Calculated properties

- VSn (space group P6/mmm): r²SCAN unit cell volume (Z = 3) 118.3 Å³
- Eu3Hf3Sb4 (space group P-31m): r²SCAN unit cell volume (Z = 8) 2322 Å³, volume per atom 29.02 Å³
- Ti9N (space group P63/mmc): r²SCAN unit cell volume (Z = 2) 316.8 Å³
- Ni8Ag2Cu2Sn3Sb (space group I4/mmm): DFT-LDA unit cell volume 423.5 Å³, number of atoms in the cell 32, volume per atom 13.24 Å³
- LaAuGe (space group P63mc): r²SCAN unit cell volume (Z = 2) 143.6 Å³
- KHgP (space group P-6m2): r²SCAN unit cell volume 83.94 Å³, number of atoms in the cell 3
- Mo2AlN (space group P63/mmc): GGA-PBEsol unit cell volume (Z = 2) 100.5 Å³
- titanium disulfide (space group P63mc): HSE06+D3(BJ) unit cell volume 109.5 Å³, number of formula units Z 2